According to SevenNet-l3i5 (machine-learned potential), BaCa2PbO (P4/mmm) (remark: doubtful: the cell and its end members may not have kept one structure) has a mixing energy relative to Ba3PbO and Ca3PbO in the Pm-3m structure of 97.22 meV per atom.